Ac2AlSn intermetallic (space group Fm-3m) by r²SCAN → cell volume (16 atoms) 532.0 Å³